Computed values

We ran r²SCAN on magnesium scandium iridium boride (Mg$_{2}$Sc$_{2}$Ir$_{4}$B) (I4/mmm) and found that its unit cell volume is 272.9 Å³ and its number of formula units Z is 2. When C2H2N3Cl (P21) is calculated with r2SCAN+D4, the volume of the unit cell is 210.7 Å³ and the number of atoms in the cell is 16. We ran r²SCAN on silver gold tin antimonide (AgAu$_{3}$Sn$_{4}$Sb$_{4}$) (P-43m) and found that its conventional cell volume is 314.6 Å³ and its number of atoms in the cell is 12. When thorium protactinium oxide (ThPaO$_{4}$) (Fd-3m) is calculated with r²SCAN, the unit cell volume is 1362 Å³ and the number of formula units Z is 16. When rock-salt indium nitride is calculated with BLYP, the unit-cell volume (Z = 4) is 108.7 Å³. We ran PBE on NaBaTiBiO6 (F-43m) and found that its cell volume (40 atoms) is 550.6 Å³. When yttrium scandium indium nitride (Y$_{3}$Sc$_{2}$InN$_{6}$) (Cmmm) is calculated with PBEsol, the volume of the unit cell (Z = 2) is 313.8 Å³ and the volume per atom is 13.07 Å³. We ran PBEsol on layered hexagonal aluminum nitride and found that its cell volume is 39.06 Å³ and its number of formula units Z is 2. When the Nb-Ru-Zn compound NbRu$_{2}$Zn (P4/mmm) is calculated with r²SCAN, the unit cell volume (Z = 1) is 58.20 Å³ and the volume per atom is 14.55 Å³. We ran r2SCAN0 on barium strontium zinc oxide (Ba$_{24}$Sr$_{11}$ZnO$_{36}$) (Pm) and found that its cell volume (72 atoms) is 1413 Å³. When Nd2Co7B3 (P6/mmm) is calculated with r²SCAN, the volume of the unit cell (24 atoms) is 287.0 Å³. When V$_{6}$O$_{13}$ (hexavanadium tridecaoxide) (Cm) is calculated with r²SCAN, the cell volume (Z = 2) is 470.1 Å³.